Computed values

PBEsol run on tetragonal LaMnGa2 (space group P4/mmm) (remark: another spin order may be lower) finished: net magnetic moment = 3.10 μB/formula unit
r2SCAN run on KSi2O4Cl (space group R-3m) finished: net magnetic moment = 0.00 μB/formula unit